{"compound": "ScTiHf2Pd12", "space_group": "I4/mmm", "system": "-1.5% axial strain along [100] at fixed cross-section", "method": "hybrid DFT (HSE06)", "DOS near EF (about ±0.4 eV) [states/eV per atom]": 0.086}
{"compound": "Y2Ir3Si5", "space_group": "C2/c", "system": "Pb_{Si} (site 1 of 3), 1 out of 20", "method": "optPBE-vdW", "DOS near EF (about ±0.4 eV) [states/eV per atom]": 0.349}
{"compound": "WTa2Al8", "space_group": "C2/m", "system": "uniaxially strained by -3% along [001]", "method": "AM05", "DOS near EF (about ±0.4 eV) [states/eV per atom]": 0.394}
{"compound": "Pd12InSb3", "space_group": "P4/mmm", "method": "SOGGA", "DOS near EF (about ±0.4 eV) [states/eV per atom]": 0.451}
{"compound": "PdGeSe4", "space_group": "P-1", "system": "As_{Ge}, 1 out of 6", "method": "HISS", "DOS near EF (about ±0.4 eV) [states/eV per atom]": 0.175}
{"compound": "SbSeBr", "space_group": "P3m1", "system": "P3m1 atomic arrangement with 12% mixed pairs", "method": "rev-vdW-DF2", "DOS near EF (about ±0.4 eV) [states/eV per atom]": 0.410, "energy relative to the ordered P63mc structure [meV atom⁻¹]": 152.0}
{"compound": "HfZr2Mg3", "space_group": "I4/mmm", "system": "-2% equibiaxial strain in (110)", "method": "DFT (PBEsol)", "DOS near EF (about ±0.4 eV) [states/eV per atom]": 0.751, "elastic strain energy [meV atom⁻¹]": 1.992, "⟨σ∥⟩ (tension positive) [GPa]": -0.748}
{"compound": "LiZrPdAl", "space_group": "P4/nmm", "method": "rMS-RPBEl", "DOS near EF (about ±0.4 eV) [states/eV per atom]": 0.378, "energy relative to the ordered F-43m structure [meV atom⁻¹]": 180.5}
{"compound": "TaSeS", "space_group": "R3m", "system": "superlattice period 2 + 2", "method": "DFT (LDA)", "DOS near EF (about ±0.4 eV) [states/eV per atom]": 0.499}
{"compound": "LuIn3", "space_group": "Pm-3m", "system": "in the NpIn3 lattice", "method": "DFT (r2SCAN)", "DOS near EF (about ±0.4 eV) [states/eV per atom]": 0.434, "VRH shear modulus G [GPa]": 22.54, "VRH-averaged elastic modulus E [GPa]": 58.79, "c11 [GPa]": 79.94, "c12 [GPa]": 34.99, "c44 [GPa]": 22.59}
{"compound": "Ba2MgAl7", "space_group": "P-4m2", "system": "Pb_{Mg}, 1 out of 4", "method": "DFT (r2SCAN)", "DOS near EF (about ±0.4 eV) [states/eV per atom]": 0.266}
{"compound": "La3Ag5Zn6", "space_group": "C2/m", "system": "Ag_{La}⁰ (17-fold site), simulation box of 28 atoms", "method": "MVS", "DOS near EF (about ±0.4 eV) [states/eV per atom]": 0.526}
{"compound": "Mo4Au3O12", "space_group": "Im-3", "system": "+2% equibiaxial strain in (001)", "method": "SOGGA", "DOS near EF (about ±0.4 eV) [states/eV per atom]": 0.303}
{"compound": "TaIr2", "space_group": "P-1", "method": "OFR2", "DOS near EF (about ±0.4 eV) [states/eV per atom]": 0.603}
{"compound": "Sr2CaInN", "space_group": "P4/mmm", "system": "Hf_{Sr}, 1 out of 12", "method": "r²SCAN+SOC", "DOS near EF (about ±0.4 eV) [states/eV per atom]": 0.651}
{"compound": "PtPdSi", "space_group": "Pnma", "system": "Au substituting for Pd, 1 in 8", "method": "AM05", "DOS near EF (about ±0.4 eV) [states/eV per atom]": 0.188}